CaLa2Cu2O7 (space group I4/mmm) by r2SCAN -> unit cell volume 293.8 Å³, number of atoms in the cell 24
orthorhombic BaSr2CaS4 (space group Cmmm, #65) by PBEsol -> volume of the unit cell 427.7 Å³, number of formula units Z 2
GaAl3As4 (space group R3m) by r2SCAN -> unit cell volume (hexagonal axes, 24 atoms) 548.5 Å³
tetragonal WFe3Pd4 (space group I4/mmm, #139) by r2SCAN -> conventional cell volume 224.6 Å³, number of formula units Z 2
Mg6Pt8ZnCd (space group Cmmm) by PBEsol -> unit cell volume 491.1 Å³, number of atoms in the cell 32, volume per atom 15.35 Å³
orthorhombic TiV5Ga2 (space group Pmmm, #47) by r2SCAN -> unit cell volume 230.1 Å³, number of atoms in the cell 16, volume per atom 14.38 Å³
rhombohedral CdZrBi2 (space group R-3m, #166) by PBE -> unit cell volume (hexagonal axes) 356.8 Å³, number of formula units Z 3
orthorhombic NbH (space group Cccm, #66) by r2SCAN -> conventional cell volume (8 atoms) 83.04 Å³
hexagonal ZnTe (space group P63mc, #186) by N12 -> cell volume 113.0 Å³, number of formula units Z 2
orthorhombic Cu3SbSe4 (space group Amm2, #38) by PET-OMat-S (machine-learned potential) -> cell volume V 357.9 Å³, number of atoms in the cell 16
monoclinic Lu2MgTaO5N (space group P21, #4) by r²SCANh -> volume of the unit cell 223.4 Å³, number of atoms in the cell 20, volume per atom 11.17 Å³
SnGe3 (space group P-6m2) by GFN1-xTB (tight binding) -> unit cell volume 210.6 Å³, number of formula units Z 2